With r2SCAN, we obtain for rhombohedral Ba2AlRuO6 (barium aluminum ruthenium oxide) (space group R-3m) a Pugh's ratio B/G of 1.97, a longitudinal acoustic velocity of 6.01 km/s, a transverse sound velocity of 3.31 km/s, an average speed of sound of 3.69 km/s, a θ_Debye of 467 K and a minimum lattice thermal conductivity κ_min of 1.3 W m⁻¹ K⁻¹.
Calculations on Ca2YRh9 (space group R-3m) with r2SCAN (remark: metallic, and in good metals electrons carry most of the heat) yield a Pugh's ratio B/G of 2.83, a longitudinal acoustic velocity of 5.11 km/s, a transverse sound velocity of 2.50 km/s, an average speed of sound of 2.81 km/s, a θ_Debye of 325 K and a minimum lattice thermal conductivity κ_min of 0.85 W m⁻¹ K⁻¹.
With r2SCAN, we obtain for orthorhombic SnIn2GeP4 (space group Fmm2) (remark: metallic, and in good metals electrons carry most of the heat) a Pugh's ratio B/G of 1.73, a longitudinal acoustic velocity of 4.61 km/s, a transverse sound velocity of 2.64 km/s, an average speed of sound of 2.93 km/s, a θ_Debye of 302 K and a minimum lattice thermal conductivity κ_min of 0.66 W m⁻¹ K⁻¹.
Calculations on NiPd2Te4 (space group C2/m) with r2SCAN (remark: metallic, and in good metals electrons carry most of the heat) yield a Pugh's ratio B/G of 3.01, a longitudinal acoustic velocity of 3.81 km/s, a transverse sound velocity of 1.83 km/s, an average speed of sound of 2.06 km/s, a θ_Debye of 218 K and a minimum lattice thermal conductivity κ_min of 0.52 W m⁻¹ K⁻¹.
With r2SCAN, we obtain for Ti2AgC (space group R-3m) (remark: metallic, and in good metals electrons carry most of the heat) a Pugh's ratio B/G of 1.77, a longitudinal acoustic velocity of 6.04 km/s, a transverse sound velocity of 3.43 km/s, an average speed of sound of 3.81 km/s, a θ_Debye of 469 K and a minimum lattice thermal conductivity κ_min of 1.2 W m⁻¹ K⁻¹.
Calculations on monoclinic intermetallic Sc2Pt2Ga3Al (space group Cm) with r2SCAN (remark: metallic, and in good metals electrons carry most of the heat) yield a Pugh's ratio B/G of 2.13, a longitudinal acoustic velocity of 4.88 km/s, a transverse sound velocity of 2.62 km/s, an average speed of sound of 2.93 km/s, a θ_Debye of 339 K and a minimum lattice thermal conductivity κ_min of 0.85 W m⁻¹ K⁻¹.
Calculations on monoclinic CrTa2Se6 (chromium tantalum selenide) (space group C2/m) with r2SCAN+rVV10 (remark: metallic, and in good metals electrons carry most of the heat) yield a Pugh's ratio B/G of 1.73, a longitudinal acoustic velocity of 3.00 km/s, a transverse sound velocity of 1.71 km/s, an average speed of sound of 1.90 km/s, a θ_Debye of 200 K and a minimum lattice thermal conductivity κ_min of 0.45 W m⁻¹ K⁻¹.
Calculations on tetragonal intermetallic LaHfCu (space group P4/nmm) with r2SCAN (remark: metallic, and in good metals electrons carry most of the heat) yield a Pugh's ratio B/G of 2.16, a longitudinal acoustic velocity of 3.33 km/s, a transverse sound velocity of 1.78 km/s, an average speed of sound of 1.99 km/s, a θ_Debye of 209 K and a minimum lattice thermal conductivity κ_min of 0.47 W m⁻¹ K⁻¹.
Calculations on tetragonal intermetallic Sr2Rh4ZnSn3 (space group P-4m2) with r2SCAN (remark: metallic, and in good metals electrons carry most of the heat) yield a Pugh's ratio B/G of 3.30, a longitudinal acoustic velocity of 4.24 km/s, a transverse sound velocity of 1.97 km/s, an average speed of sound of 2.22 km/s, a θ_Debye of 238 K and a minimum lattice thermal conductivity κ_min of 0.59 W m⁻¹ K⁻¹.
Calculations on orthorhombic Rh6Zn5Ge (rhodium zinc germanide) (space group Cmmm) with r2SCAN (remark: metallic, and in good metals electrons carry most of the heat) yield a Pugh's ratio B/G of 2.26, a longitudinal acoustic velocity of 5.50 km/s, a transverse sound velocity of 2.90 km/s, an average speed of sound of 3.24 km/s, a θ_Debye of 407 K and a minimum lattice thermal conductivity κ_min of 1.1 W m⁻¹ K⁻¹.
Calculations on hexagonal BaAlBO3F2 (space group P6_3/m) with r2SCAN yield a Pugh's ratio B/G of 1.79, a longitudinal acoustic velocity of 5.55 km/s, a transverse sound velocity of 3.14 km/s, an average speed of sound of 3.49 km/s, a θ_Debye of 452 K and a minimum lattice thermal conductivity κ_min of 1.2 W m⁻¹ K⁻¹.
With r2SCAN, we obtain for Sr2HfRuO6 (space group Fm-3m) a Pugh's ratio B/G of 2.06, a longitudinal acoustic velocity of 6.54 km/s, a transverse sound velocity of 3.55 km/s, an average speed of sound of 3.96 km/s, a θ_Debye of 502 K and a minimum lattice thermal conductivity κ_min of 1.4 W m⁻¹ K⁻¹.
Calculations on tetragonal YFeAs2O8 (space group I-4m2) with r2SCAN+U yield a Pugh's ratio B/G of 2.35, a longitudinal acoustic velocity of 6.81 km/s, a transverse sound velocity of 3.55 km/s, an average speed of sound of 3.97 km/s, a θ_Debye of 516 K and a minimum lattice thermal conductivity κ_min of 1.5 W m⁻¹ K⁻¹.
With r2SCAN, we obtain for Y4PS2 (space group C2/m) (remark: metallic, and in good metals electrons carry most of the heat) a Pugh's ratio B/G of 1.72, a longitudinal acoustic velocity of 5.54 km/s, a transverse sound velocity of 3.17 km/s, an average speed of sound of 3.52 km/s, a θ_Debye of 363 K and a minimum lattice thermal conductivity κ_min of 0.79 W m⁻¹ K⁻¹.
With r2SCAN, we obtain for Hf2Ni2Cu2InAl (space group P-4m2) (remark: metallic, and in good metals electrons carry most of the heat) a Pugh's ratio B/G of 2.46, a longitudinal acoustic velocity of 4.79 km/s, a transverse sound velocity of 2.46 km/s, an average speed of sound of 2.75 km/s, a θ_Debye of 334 K and a minimum lattice thermal conductivity κ_min of 0.89 W m⁻¹ K⁻¹.
With r2SCAN, we obtain for Cu2In2SeS3 (space group C2) a Pugh's ratio B/G of 2.68, a longitudinal acoustic velocity of 4.58 km/s, a transverse sound velocity of 2.29 km/s, an average speed of sound of 2.56 km/s, a θ_Debye of 273 K and a minimum lattice thermal conductivity κ_min of 0.65 W m⁻¹ K⁻¹.
Calculations on Ca3Ce2ThN6 (space group C2/m) with r2SCAN yield a Pugh's ratio B/G of 1.77, a longitudinal acoustic velocity of 6.09 km/s, a transverse sound velocity of 3.45 km/s, an average speed of sound of 3.84 km/s, a θ_Debye of 453 K and a minimum lattice thermal conductivity κ_min of 1.1 W m⁻¹ K⁻¹.
Calculations on rhombohedral intermetallic Sc3IrZn8 (space group R3m) with r2SCAN (remark: metallic, and in good metals electrons carry most of the heat) yield a Pugh's ratio B/G of 1.63, a longitudinal acoustic velocity of 5.02 km/s, a transverse sound velocity of 2.91 km/s, an average speed of sound of 3.23 km/s, a θ_Debye of 386 K and a minimum lattice thermal conductivity κ_min of 0.97 W m⁻¹ K⁻¹.
With r2SCAN, we obtain for triclinic PtAuF6 (platinum gold fluoride) (space group P-1) a Pugh's ratio B/G of 3.03, a longitudinal acoustic velocity of 2.64 km/s, a transverse sound velocity of 1.26 km/s, an average speed of sound of 1.42 km/s, a θ_Debye of 176 K and a minimum lattice thermal conductivity κ_min of 0.50 W m⁻¹ K⁻¹.
Calculations on tetragonal NbNi2B2 (niobium nickel boride) (space group I4/mmm) with r2SCAN (remark: metallic, and in good metals electrons carry most of the heat) yield a Pugh's ratio B/G of 1.60, a longitudinal acoustic velocity of 8.07 km/s, a transverse sound velocity of 4.72 km/s, an average speed of sound of 5.23 km/s, a θ_Debye of 731 K and a minimum lattice thermal conductivity κ_min of 2.1 W m⁻¹ K⁻¹.
Calculations on tetragonal intermetallic MoNi5Cu2 (space group I4/mmm) with r2SCAN (remark: metallic, and in good metals electrons carry most of the heat) yield a Pugh's ratio B/G of 2.50, a longitudinal acoustic velocity of 5.89 km/s, a transverse sound velocity of 3.01 km/s, an average speed of sound of 3.37 km/s, a θ_Debye of 448 K and a minimum lattice thermal conductivity κ_min of 1.3 W m⁻¹ K⁻¹.
With r2SCAN, we obtain for Mn3InC (space group Pm-3m) (remark: metallic, and in good metals electrons carry most of the heat) a Pugh's ratio B/G of 1.65, a longitudinal acoustic velocity of 5.38 km/s, a transverse sound velocity of 3.12 km/s, an average speed of sound of 3.46 km/s, a θ_Debye of 431 K and a minimum lattice thermal conductivity κ_min of 1.1 W m⁻¹ K⁻¹.
Calculations on tetragonal TaCl4F (space group I-4) with r2SCAN+rVV10 yield a Pugh's ratio B/G of 1.68, a longitudinal acoustic velocity of 2.33 km/s, a transverse sound velocity of 1.34 km/s, an average speed of sound of 1.49 km/s, a θ_Debye of 150 K and a minimum lattice thermal conductivity κ_min of 0.32 W m⁻¹ K⁻¹.
Calculations on orthorhombic LaAsS3 (space group Pna2_1) with r2SCAN yield a Pugh's ratio B/G of 2.32, a longitudinal acoustic velocity of 4.15 km/s, a transverse sound velocity of 2.17 km/s, an average speed of sound of 2.43 km/s, a θ_Debye of 251 K and a minimum lattice thermal conductivity κ_min of 0.57 W m⁻¹ K⁻¹.
Calculations on NH4BePO4 (space group Pna21) with r2SCAN yield a Pugh's ratio B/G of 1.74, a longitudinal acoustic velocity of 7.42 km/s, a transverse sound velocity of 4.23 km/s, an average speed of sound of 4.70 km/s, a θ_Debye of 688 K and a minimum lattice thermal conductivity κ_min of 2.1 W m⁻¹ K⁻¹.
With r2SCAN+rVV10, we obtain for monoclinic MnMo6Te6 (manganese molybdenum telluride) (space group C2/m) (remark: metallic, and in good metals electrons carry most of the heat) a Pugh's ratio B/G of 1.98, a longitudinal acoustic velocity of 3.00 km/s, a transverse sound velocity of 1.65 km/s, an average speed of sound of 1.84 km/s, a θ_Debye of 187 K and a minimum lattice thermal conductivity κ_min of 0.41 W m⁻¹ K⁻¹.
With r2SCAN+rVV10, we obtain for hexagonal Te2Se (space group P6_3mc) a Pugh's ratio B/G of 1.99, a longitudinal acoustic velocity of 2.78 km/s, a transverse sound velocity of 1.53 km/s, an average speed of sound of 1.70 km/s, a θ_Debye of 162 K and a minimum lattice thermal conductivity κ_min of 0.33 W m⁻¹ K⁻¹.
With r2SCAN+rVV10, we obtain for rhombohedral Cs6OCl4 (space group R-3c) a Pugh's ratio B/G of 1.81, a longitudinal acoustic velocity of 2.65 km/s, a transverse sound velocity of 1.50 km/s, an average speed of sound of 1.66 km/s, a θ_Debye of 148 K and a minimum lattice thermal conductivity κ_min of 0.28 W m⁻¹ K⁻¹.
With r2SCAN, we obtain for tetragonal intermetallic Ti4MoFe3 (space group P4/mmm) (remark: metallic, and in good metals electrons carry most of the heat) a Pugh's ratio B/G of 2.37, a longitudinal acoustic velocity of 6.63 km/s, a transverse sound velocity of 3.45 km/s, an average speed of sound of 3.86 km/s, a θ_Debye of 483 K and a minimum lattice thermal conductivity κ_min of 1.3 W m⁻¹ K⁻¹.
Calculations on tetragonal intermetallic Ba2InGa3Sn4 (space group P-4m2) with r2SCAN (remark: metallic, and in good metals electrons carry most of the heat) yield a Pugh's ratio B/G of 3.31, a longitudinal acoustic velocity of 3.15 km/s, a transverse sound velocity of 1.46 km/s, an average speed of sound of 1.65 km/s, a θ_Debye of 161 K and a minimum lattice thermal conductivity κ_min of 0.36 W m⁻¹ K⁻¹.
Calculations on TlIn5Se7 (space group P21/m) with r2SCAN+rVV10 yield a Pugh's ratio B/G of 1.94, a longitudinal acoustic velocity of 3.31 km/s, a transverse sound velocity of 1.83 km/s, an average speed of sound of 2.04 km/s, a θ_Debye of 205 K and a minimum lattice thermal conductivity κ_min of 0.44 W m⁻¹ K⁻¹.
Calculations on trigonal NiRhRuO6 (nickel rhodium ruthenium oxide) (space group P-31c) with r2SCAN+U yield a Pugh's ratio B/G of 1.88, a longitudinal acoustic velocity of 6.41 km/s, a transverse sound velocity of 3.57 km/s, an average speed of sound of 3.98 km/s, a θ_Debye of 541 K and a minimum lattice thermal conductivity κ_min of 1.6 W m⁻¹ K⁻¹.